Calculated properties

Formula, Symmetry, Case, Method, Result
monoclinic Cu2SiS3, Cc, -, strained cells' stresses (r2SCAN+rVV10), "longitudinal modulus, as AMSET was given it 145 GPa"
Hf4AuInC2, P-6m2, -, r²SCAN, interband ε2 (0.5 eV) 32; interband ε2 (0.75 eV) 33; interband ε2 (1 eV) 34; interband ε2 (1.25 eV) 20; interband ε2 (1.5 eV) 21; interband ε2 (2 eV) 14
SrAmO4, Pbcm, -, r²SCAN, energy above hull 26 meV/atom; cohesive energy 5.19 eV/atom; density 7.52 g/cm³; formation energy with spin-orbit coupling -2.754 eV/atom
monoclinic Si2Te3 (silicon sesquitelluride), #15, -, r2SCAN+rVV10, lattice thermal conductivity along a at 300 K by the Boltzmann equation in r2SCAN 0.57 W/(m K); lattice thermal conductivity along b at 300 K by the Boltzmann equation in r2SCAN 0.69 W/(m K); lattice thermal conductivity along c at 300 K by the Boltzmann equation in r2SCAN 6.01 W/(m K); free path beyond which half of the heat is carried at 300 K by the Boltzmann equation in r2SCAN 35.8 nm; mean lattice thermal conductivity with one isotope of each element at 300 K by the Boltzmann equation in r2SCAN 2.50 W/(m K); share of the heat-carrying phonons' scattering that is by four-phonon collisions at 300 K by the Boltzmann equation in r2SCAN 16.0 %
monoclinic KLuBeF6, #11, -, r²SCAN, mean Bader basin volume (K) 18.6 Å³; mean Bader basin volume (Lu) 11.1 Å³; mean Bader basin volume (Be) 1.3 Å³; mean Bader basin volume (F) 13.9 Å³
triclinic BaBi6O4(AsO4)4, #2, -, r²SCAN, nearest neighbours (As–O) 1.68 Å; nearest neighbours (Bi–O) 2.14 Å; nearest neighbours (Ba–O) 2.64 Å
orthorhombic TaVO5, #62, valence-band holes, r2SCAN+SOC, Seebeck coefficient at 900 K (doping 1e+18 per cm³) 783 μV/K; Seebeck coefficient at 900 K (doping 1e+19 per cm³) 584 μV/K; Seebeck coefficient at 900 K (doping 1e+20 per cm³) 386 μV/K; Seebeck coefficient at 900 K (doping 1e+21 per cm³) 188 μV/K
monoclinic TbCuS2, #14, -, r²SCAN, hole mass (at 6° from [101]) 0.39 m_e; hole mass (at 9° from [10−1]) 1.3 m_e; hole mass (along b) 1.6 m_e